Computed values

Li2HfN2 (P-3m1) | r²SCAN+rVV10 | net moment per formula unit 0.00 μB
MgNiGa2 (Cmcm) | DFT-r2SCAN | net moment per formula unit 0.00 μB
V2Te3 (R-3) | HISS (remark: not the ground state) | net moment per formula unit 4.27 μB
Mn2Pt3Al (P4mm) | DFT (LDA) (remark: another spin order may be lower) | net moment per formula unit 6.91 μB
Ba2LuHfHO5 (P4/mmm) | HSEsol | net moment per formula unit 0.00 μB
Cu2Ni2O5 (C2/c) | r²SCAN+U | net moment per formula unit 0.00 μB
K2AgCuF6 (P21/m) | DFT-r2SCAN | net moment per formula unit 1.07 μB
Ca2PdAs (Amm2) | DFT-r2SCAN (remark: the magnetic order is undecided) | net moment per formula unit 0.43 μB
Fe4Pt3CuNi (Cm) | DFT-PBEsol (remark: another spin order may be lower) | net moment per formula unit 12.78 μB
Zr(SCN)2S (P-1) | r²SCAN+rVV10 | net moment per formula unit 0.00 μB
Ta2NbW4Re2 (I4/mmm) | DFT-r2SCAN | net moment per formula unit 0.00 μB
KBiCuCl6 (C2) | r²SCAN+rVV10 | net moment per formula unit 1.00 μB
manganese aluminum (I41/amd) | DFT-r2SCAN | net moment per formula unit 2.91 μB
NaCoVSiO6 (C2) | r²SCAN+U (remark: the magnetic order is undecided) | net moment per formula unit 3.0 μB
VFeBr6 (R3) | rev-vdW-DF2 (remark: not the ground state) | net moment per formula unit 6.05 μB
K3FeF6 (Fm-3m) | DFT (LDA) (remark: other calculations of this phase find no net moment) | net moment per formula unit 5.0 μB